DFT results

| crystal | space group | theory | result |
|---|---|---|---|
| Ba2NiCuAs2 | P-6m2, no. 187 | DFT-r2SCAN | unit cell volume (6 atoms) 147.1 Å³ |
| Li2Ni3Si | R-3m, no. 166 | DFT-PBEsol | conventional cell volume (hexagonal axes) 216.0 Å³; number of formula units Z 3 |
| Ru2TeO6 | P42/mnm, no. 136 | DFT-r2SCAN | volume of the unit cell 202.1 Å³; number of formula units Z 2; volume per atom 11.23 Å³ |
| Ni2InSn | P-6m2, no. 187 | DFT-r2SCAN | unit-cell volume (Z = 1) 68.54 Å³ |